DFT results

K2SnBr4 (space group C2/m, No. 12)
functional: DFT (r2SCAN)
energy of formation: -1.58 eV/atom

AuNiBi (space group F-43m)
functional: MN12-SX
density of states within about 0.4 eV of the Fermi level: 0.339 states/eV per atom

ordered CdPbS0.5SeTe0.5 (space group Amm2, No. 38)
functional: DFT-PBEsol
hole mass (harmonic mean over directions): 0.575 m_e

Cu2CdSiSeTe3 (space group Cm, No. 8), -3% [100] uniaxial strain
functional: PET-MAD-S 1.6 (machine-learned potential)
lowest optical phonon at the zone centre (negative if imaginary): 43.44 cm⁻¹

Ta2Mn3Ni (space group R-3m)
functional: DFT (r2SCAN)
states at the Fermi level per eV per atom of its element (Ta 5d): 1.02
states at the Fermi level per eV per atom of its element (Mn 3d): 0.66
states at the Fermi level per eV per atom of its element (Ni 3d): 0.74

Zn4GaAl4 (space group I4/mmm)
functional: DFT (r2SCAN)
plasma frequency: 10.64 eV
rms Fermi velocity: 14.1 ×10⁵ m/s
resistivity times mean free path: 6.61 ×10⁻¹⁶ Ω m²
lowest plasma frequency: 10.41 eV
highest plasma frequency: 11.10 eV
resistivity times mean free path along best axis: 5.96 ×10⁻¹⁶ Ω m²

Ta2Pt9Al (space group P4/mmm, No. 123)
functional: DFT (r2SCAN)
field gradient's asymmetry (Ta): 0.00
field gradient Vzz (Al): 0.31 ×10²¹ V/m²
field gradient's asymmetry (Al): 0.00

Co4ZnSi3 (space group R3), (10-11) surface
functional: DFT (r2SCAN)
surface energy: 2.02 J/m2

tetragonal NbO(PO4), wavelength: 589
functional: HSE06 with independent particles, at 589 nm
refractive index at 589 nm, if that lies below the direct gap, on HSE06's bands: 1.93
birefringence at 589 nm, if that lies below the direct gap, on HSE06's bands: 0.107

Hf3NbFe4 (space group P4/mmm)
functional: DFT (r2SCAN)
mean Bader basin volume (Hf): 13.9 Å³
mean Bader basin volume (Nb): 14.7 Å³
mean Bader basin volume (Fe): 16.3 Å³

Mn3CrSe8 (space group R-3m, No. 166)
functional: r²SCAN+rVV10
plasma frequency: 2.29 eV
rms Fermi velocity: 4.01 ×10⁵ m/s
resistivity times mean free path: 39.6 ×10⁻¹⁶ Ω m²
lowest plasma frequency: 1.53 eV
highest plasma frequency: 2.59 eV
resistivity times mean free path along best axis: 31.5 ×10⁻¹⁶ Ω m²

TiTa3Nb4 (space group P4/mmm, No. 123)
functional: DFT (r2SCAN)
field gradient Vzz (Ti): 0.35 ×10²¹ V/m²
field gradient's asymmetry (Ti): 0.00
quadrupole coupling size (Ti): 2.08 MHz
highest NQR line (Ti): 0.446 MHz
field gradient Vzz (Nb): 2.22 ×10²¹ V/m²
field gradient's asymmetry (Nb): 0.96

LaY7O12 (space group C2/c, No. 15), antisite La on the Y sublattice (La(Y)), at (0.22, 0.25, 0.72), Wyckoff 8f, defect E_form minimized over allowed chemical potentials
functional: r²SCAN with HSE06 band edges
formation energy with Fermi level at valence band top (charge 0): 0.18 eV
formation energy with Fermi level at valence band top (charge -1): 5.28 eV
formation energy with Fermi level at valence band top (charge -2): 11.02 eV

Ti2SbS (space group R3m)
functional: DFT (r2SCAN)
states at Fermi level with spin-orbit coupling: 0.65 per eV per atom

C2Cl3N (space group Cmc2_1, No. 36), at a pressure of 3 GPa
functional: r²SCAN+D3(BJ)
remark: doubtful
mean electron mass: 1.73 m_e

SrMgPt2Zn (space group I-4m2, No. 119)
functional: DFT (r2SCAN)
bulk modulus: 87 GPa

Au7In6Sb2 (0001) (space group P-3m1, No. 164), thickness t = 18.7 Å
functional: r²SCAN+SOC
remark: doubtful: it includes the strain energy of another functional's geometry
surface energy: 0.39 J/m2

MgTaCoIr (space group F-43m, No. 216)
functional: DFT (r2SCAN)
mean Bader basin volume (Mg): 4.8 Å³
mean Bader basin volume (Ta): 14.0 Å³
mean Bader basin volume (Co): 15.0 Å³
mean Bader basin volume (Ir): 25.2 Å³

Mo6B3C (space group Amm2, No. 38), -1.5% (001) biaxial strain
functional: hybrid DFT (HSE06)
lowest optical phonon at the zone centre (negative if imaginary): 130.8 cm⁻¹

Sc3Ru2PdGa3 (space group P-62m), 99Ru Mössbauer spectrum
functional: DFT (r2SCAN)
isomer shift against Ru metal (Ru): -0.08 mm/s
quadrupole coupling (Ru): 0.45 mm/s
field gradient Vzz (Ru): 5.80 ×10²¹ V/m²
field gradient's asymmetry (Ru): 0.00

NaY2F7 (01-12) (space group R-3m, No. 166)
functional: DFT (r2SCAN)
surface ionization energy: 9.05 eV

Sr2PtGe (space group R3m, No. 160)
functional: DFT (r2SCAN)
bulk modulus: 25 GPa

Li4(OH)3Cl (space group P2_1/m, No. 11)
functional: hybrid DFT (HSE06)
theoretical least direct gap: 6.51 eV
theoretical band gap with spin-orbit coupling: 6.51 eV

DyYS2Br2 (space group Pmm2, No. 25)
functional: r²SCAN+rVV10
electron mass (along a): 0.49 m_e
electron mass (along c): 0.92 m_e
electron mass (along b): 1.9 m_e